DFT results

When ZnAl₂GeN₄ [Pmn2₁] (temperature: 300) is calculated with DFT-r2SCAN, the r2SCAN-BTE phonon thermal conductivity at 300 K, maximised over all directions is 77.54 W/(m·K), the average lattice thermal conductivity κL at 300 K without isotope scattering (Boltzmann transport equation, r2SCAN) is 77.87 W/(m·K), the four-phonon (4ph) share of scattering among the phonons responsible for heat transport at 300 K from the Peierls–Boltzmann equation in r2SCAN is 3.0 %, the Λ50 at 300 K (phonon BTE, r2SCAN) is 618.5 nm, the BTE-calculated LTC along the a axis at 300 K using r2SCAN is 77.54 W/(m·K) and the lattice thermal conductivity along the b axis at 300 K (BTE, r2SCAN) is 63.62 W/(m·K).